1. indium phosphide, In vacancy paired with a P-on-In antisite (V_In–P_In): HSE06 (remark: P_In–v_In can rearrange into a lower defect; v_In can rearrange into a lower defect) binding energy (positive if they attract) (P_In(+2) + v_In(-2) → P_In–v_In(0)) 1.47 eV, binding energy (positive if they attract) (P_In(+2) + v_In(-3) → P_In–v_In(-1)) 1.88 eV
2. cubic Sc2O3 in Ia-3, N on O's site next to Zr on Sc's site: HSE06 binding energy (positive if they attract) (Fermi level at mid-gap) 0.63 eV, binding energy (positive if they attract) (Fermi level at the conduction band's bottom) 0.11 eV, binding energy (positive if they attract) (between neutral defects) 3.68 eV
3. HfZrO4 in Pc, F on O's site next to Sc on Hf's site, an ordered alloy: HSE06 (remark: the host may rearrange around Sc_Hf(+1)) binding energy (positive if they attract) (Fermi level at the host's own trapped hole's level) 0.08 eV
4. sinoite (disilicon dinitride oxide), H interstitial defect paired with a F substitutional on O (H_i–F_O): HSE06 binding energy (positive if they attract) (Fermi level at the valence band's top) -0.91 eV, binding energy (positive if they attract) (Fermi level at the conduction band's bottom) 0.19 eV
5. monoclinic gallium oxide, O vacancy paired with a Li substitutional on Ga (V_O–Li_Ga): PBE0 binding energy (positive if they attract) (Li_Ga(0) + v_O(+2) → Li_Ga–v_O(+2)) 1.16 eV, binding energy (positive if they attract) (Li_Ga(-1) + v_O(+2) → Li_Ga–v_O(+1)) 1.88 eV, binding energy (positive if they attract) (Li_Ga(-2) + v_O(+2) → Li_Ga–v_O(0)) 2.52 eV, binding energy (positive if they attract) (Li_Ga(-2) + v_O(0) → Li_Ga–v_O(-2)) 0.91 eV
6. baddeleyite-type hafnium oxide, Li interstitial defect paired with a Sc substitutional on Hf (Li_i–Sc_Hf): HSE06 (remark: the host may rearrange around Sc_Hf(+1)) binding energy (positive if they attract) (Fermi level at the host's own trapped hole's level) 0.14 eV
7. monoclinic zirconia in P2_1/c, O vacancy paired with a Cl substitutional on O (V_O–Cl_O): PBE0 (remark: Cl_O–v_O(+5) may not be converged; the host may rearrange around Cl_O(+3)) binding energy (positive if they attract) (Cl_O(+3) + v_O(+2) → Cl_O–v_O(+5)) -0.18 eV
8. wurtzite AlN in P63mc, Ca on Al's site next to Li on Al's site: PBE0 (remark: the host may rearrange around Ca_Al–Li_Al(+2)) binding energy (positive if they attract) (Ca_Al(+1) + Li_Al(+1) → Ca_Al–Li_Al(+2)) 0.93 eV
9. rutile tin dioxide in P4_2/mnm, Zn substitutional on Sn paired with an Al substitutional on Sn (Zn_Sn–Al_Sn): r2SCAN (remark: the host may rearrange around Al_Sn–Zn_Sn(0)) binding energy (positive if they attract) (Al_Sn(0) + Zn_Sn(0) → Al_Sn–Zn_Sn(0)) 0.37 eV
10. cuprous oxide in Pn-3m, O vacancy paired with a Na substitutional on Cu (V_O–Na_Cu): r2SCAN binding energy (positive if they attract) (Na_Cu(0) + v_O(0) → Na_Cu–v_O(0)) -0.37 eV
11. zinc oxide, Zn vacancy paired with a Na substitutional on Zn (V_Zn–Na_Zn): PBE0 (remark: a level of Na_Zn may be missing) binding energy (positive if they attract) (Na_Zn(-1) + v_Zn(-1) → Na_Zn–v_Zn(-2)) -0.03 eV, binding energy (positive if they attract) (Na_Zn(-1) + v_Zn(-2) → Na_Zn–v_Zn(-3)) -0.77 eV
12. gallium nitride, Mg substitutional on Ga paired with a Ge substitutional on Ga (Mg_Ga–Ge_Ga): HSE06 binding energy (positive if they attract) (Ge_Ga(+1) + Mg_Ga(-1) → Ge_Ga–Mg_Ga(0)) 0.52 eV
13. IGZO in P2/m, F interstitial defect paired with a F substitutional on O (F_i–F_O), ordered alloy: HSE06 (remark: F_i(+1) can rearrange into a lower defect; F_i can rearrange into a lower defect) binding energy (positive if they attract) (F_O(+1) + F_i(+1) → F_O–F_i(+2)) 0.12 eV
14. silicon, Cr interstitial defect paired with substitutional Sn (Cr_i–Sn_Si): HSE06 binding energy (positive if they attract) (Sn_Si(0) + Cr_i(+1) → Sn_Si–Cr_i(+1)) 0.05 eV
15. α-quartz silica, Na interstitial defect paired with an Al substitutional on Si (Na_i–Al_Si): r2SCAN (remark: the host may rearrange around Al_Si–Na_i(-2); some electrons of Al_Si–Na_i(-2) may be the host's own; the host may rearrange around Na_i(-1)) binding energy (positive if they attract) (Al_Si(-1) + Na_i(-1) → Al_Si–Na_i(-2)) -0.27 eV
16. CuAu-I ordered InGaAs2, H interstitial defect paired with a Si substitutional on Ga (H_i–Si_Ga), ordered alloy: HSE06 binding energy (positive if they attract) (Fermi level at mid-gap) -0.13 eV, binding energy (positive if they attract) (Fermi level at the conduction band's bottom) 0.50 eV, binding energy (positive if they attract) (between neutral defects) 0.50 eV
17. gallium arsenide, Ga-on-As antisite paired with a B substitutional on Ga (Ga_As–B_Ga): HSE06 (remark: B_Ga–Ga_As can rearrange into a lower defect) binding energy (positive if they attract) (Fermi level at the valence band's top) 0.54 eV, binding energy (positive if they attract) (Fermi level at mid-gap) 0.46 eV, binding energy (positive if they attract) (between neutral defects) 0.55 eV
18. tungstenite (tungsten disulfide) in P6_3/mmc, W vacancy paired with a Nb substitutional on W (V_W–Nb_W): HSE06 (remark: Nb_W–v_W(-3) may not be converged) binding energy (positive if they attract) (Nb_W(-1) + v_W(-2) → Nb_W–v_W(-3)) -0.68 eV
19. hexagonal germanium dioxide, O vacancy paired with a F substitutional on O (V_O–F_O): HSE06 binding energy (positive if they attract) (F_O(+1) + v_O(0) → F_O–v_O(+1)) 0.36 eV, binding energy (positive if they attract) (F_O(-1) + v_O(0) → F_O–v_O(-1)) 0.59 eV
20. zinc selenide, H interstitial defect paired with a Li substitutional on Zn (H_i–Li_Zn): HSE06 binding energy (positive if they attract) (Li_Zn(-1) + H_i(+1) → Li_Zn–H_i(0)) 0.77 eV, binding energy (positive if they attract) (Li_Zn(-1) + H_i(-1) → Li_Zn–H_i(-2)) -0.35 eV
21. theta-alumina in C2/m, Mg substitutional on Al paired with a Ga substitutional on Al (Mg_Al–Ga_Al): HSE06 binding energy (positive if they attract) (Ga_Al(0) + Mg_Al(+1) → Ga_Al–Mg_Al(+1)) -0.01 eV, binding energy (positive if they attract) (Ga_Al(0) + Mg_Al(0) → Ga_Al–Mg_Al(0)) -0.01 eV, binding energy (positive if they attract) (Ga_Al(0) + Mg_Al(-1) → Ga_Al–Mg_Al(-1)) -0.01 eV
22. A-lanthanum oxide, La vacancy paired with a N substitutional on O (V_La–N_O): HSE06 (remark: N_O–v_La(+4) may not be converged; the host may rearrange around N_O(+7); N_O(+7) may not be converged; the host may rearrange around v_La(0)) binding energy (positive if they attract) (Fermi level at the host's own trapped hole's level) 3.59 eV
23. 4H-silicon carbide in P6_3mc, F interstitial defect paired with a C-on-Si antisite (F_i–C_Si): r2SCAN (remark: the host may rearrange around C_Si–F_i(+1); C_Si–F_i can rearrange into a lower defect) binding energy (positive if they attract) (C_Si(0) + F_i(+1) → C_Si–F_i(+1)) 1.27 eV
24. anatase titanium dioxide, N substitutional on O paired with a F substitutional on O (N_O–F_O): HSE06 binding energy (positive if they attract) (Fermi level at the conduction band's bottom) 0.12 eV, binding energy (positive if they attract) (between neutral defects) 2.08 eV
25. germanium, H interstitial defect paired with substitutional Si (H_i–Si_Ge): HSE06 binding energy (positive if they attract) (Fermi level at the valence band's top) 0.03 eV, binding energy (positive if they attract) (Fermi level at mid-gap) 0.21 eV, binding energy (positive if they attract) (Fermi level at the conduction band's bottom) 0.35 eV, binding energy (positive if they attract) (between neutral defects) 0.12 eV
26. zinc-blende SiGe, Si vacancy paired with a C substitutional on Si (V_Si–C_Si), ordered alloy: r2SCAN (remark: C_Si–v_Si(-2) can rearrange into a lower defect; C_Si–v_Si can rearrange into a lower defect; C_Si(0) can rearrange into a lower defect) binding energy (positive if they attract) (C_Si(0) + v_Si(-2) → C_Si–v_Si(-2)) 0.24 eV
27. hexagonal boron nitride, H interstitial defect paired with the N vacancy (H_i–V_N): r2SCAN binding energy (positive if they attract) (v_N(+1) + H_i(+1) → v_N–H_i(+2)) -0.01 eV, binding energy (positive if they attract) (v_N(+1) + H_i(-1) → v_N–H_i(0)) 3.25 eV, binding energy (positive if they attract) (v_N(0) + H_i(-1) → v_N–H_i(-1)) 1.69 eV
28. β-Si3N4 in P63/m, Al on Si's site next to O on N's site: PBE0 binding energy (positive if they attract) (Al_Si(-1) + O_N(+1) → Al_Si–O_N(0)) 1.34 eV
29. fluorite calcium fluoride, native F interstitial paired with an O substitutional on F (F_i–O_F): HSE06 (remark: O_F–F_i(+2) has rearranged away from the named sites; the host may rearrange around O_F(+2); the host may rearrange around F_i(+1)) binding energy (positive if they attract) (Fermi level at the host's own trapped hole's level) 0.98 eV
30. hafnon (hafnium silicate), Si-on-Hf antisite paired with a B substitutional on Si (Si_Hf–B_Si): HSE06 (remark: the host may rearrange around B_Si–Si_Hf(+2); the host may rearrange around Si_Hf(+2)) binding energy (positive if they attract) (Fermi level at the valence band's top) 0.80 eV
31. rhombohedral LaAlO3 in R-3c, F on O's site next to interstitial H: HSE06 binding energy (positive if they attract) (F_O(+1) + H_i(+1) → F_O–H_i(+2)) -0.07 eV